- zirconium chromium nitride (Zr4CrN5) in I4/m: DFT-r2SCAN conventional cell volume 232.5 Å³, number of atoms in the cell 20
- intermetallic TiCu7 in Fm-3m: DFT-PBEsol conventional cell volume (32 atoms) 387.1 Å³, volume per atom 12.10 Å³
- NbTaSi3C5 in P3m1: SevenNet-l3i5 (machine-learned potential) conventional cell volume 119.6 Å³, number of formula units Z 1, volume per atom 11.96 Å³
- C7H4BrNSe in P21: r²SCAN+D3(BJ)-ATM conventional cell volume 365.0 Å³, number of formula units Z 2